First-principles data

compound & space group & measured & functional & result \\
\hline
InGeNbO6 & P42nm & - & r²SCAN & hull distance 67 meV/atom; cohesive energy E_c 5.52 eV atom⁻¹; volumetric mass density 6.18 g/cm^3 \\
C₂H₁₀N₁₂O & #2 & - & r²SCAN+rVV10 & hull distance 312 meV/atom; cohesive energy E_c 3.97 eV atom⁻¹; volumetric mass density 1.78 g/cm^3 \\
W₂AcTlO₈ & #15 & - & r²SCAN & hull distance 0.0 meV/atom; cohesive energy E_c 6.27 eV atom⁻¹; volumetric mass density 8.49 g/cm^3; formation energy with SOC -2.558 eV atom⁻¹ \\
TiP₂O₇ & #14 & TiP2O7 (cubic, Pa-3): density = 3.106 g/cm³ (x-ray data) & r²SCAN & hull distance 0.0 meV/atom; cohesive energy E_c 5.83 eV atom⁻¹; volumetric mass density 2.85 g/cm^3 \\